Calculated properties

Task: estimate the optB88-vdW result for SbICl2 [Immm].
Answer: unit cell volume 269.0 Å³ and number of atoms in the cell 8

Q: What does optPBE-vdW give for rhombohedral Ta₄B₃P [R-3m, #166]?
A: The volume of the unit cell (hexagonal axes) is 320.6 Å³, the number of formula units Z is 3 and the volume per atom is 13.36 Å³.

Q: What does r2SCAN+D3(BJ) give for triclinic HfPtTe₄ [P1, #1]?
A: The unit cell volume is 696.3 Å³ and the number of atoms in the cell is 24.

Q: What does SG4 give for rhombohedral ordered Ga₀.₇₅Al₀.₂₅As [R3m, #160]?
A: The conventional cell volume (hexagonal axes) is 543.3 Å³, the number of atoms in the cell is 24 and the volume per atom is 22.64 Å³.

Q: What does DFT (r2SCAN) give for Cu3SbTe [P4/nmm]?
A: The cell volume V is 193.5 Å³, the number of formula units Z is 2 and the volume per atom is 19.35 Å³.

Task: estimate the DFT (r2SCAN) result for cubic In₂Cr₃O₁₂ [Ia-3d, #230].
Answer: cell volume (Z = 8) 2048 Å³

Q: What does DFT (r2SCAN) give for cubic KI [Fm-3m, #225]?
A: The unit cell volume is 356.8 Å³ and the number of formula units Z is 4.

Task: estimate the SevenNet-l3i5 (machine-learned potential) result for Ag2InSn [Amm2].
Answer: unit cell volume (Z = 2) 178.9 Å³

Q: What does hybrid DFT (HSE06) give for tetragonal Y₄NS₃ [I4/mmm, #139]?
A: The cell volume (Z = 2) is 311.2 Å³ and the volume per atom is 19.45 Å³.

Task: estimate the hybrid DFT (HSE06) result for Li2Ti6O13 [C2/m].
Answer: volume of the unit cell 515.3 Å³ and number of atoms in the cell 42

Q: What does r2SCAN+rVV10 give for orthorhombic Sn₄Sb₂TeSe [Fmm2, #42]?
A: The unit-cell volume is 925.1 Å³ and the number of formula units Z is 4.

Task: estimate the HISS result for trigonal ordered In₀.₅Ga₀.₅P₀.₅As₀.₅ [P3m1, #156].
Answer: unit cell volume (12 atoms) 285.9 Å³